Computed values

According to r²SCAN, NaLi4Cl5 (C2/m) has a unit cell volume of 356.6 Å³ and a number of formula units Z of 2.

According to r2SCAN+U, Cu<sub>3</sub>Fe<sub>2</sub>O<sub>6</sub> (copper iron oxide) (Im-3m) has a unit cell volume of 545.2 Å³ and a number of formula units Z of 4.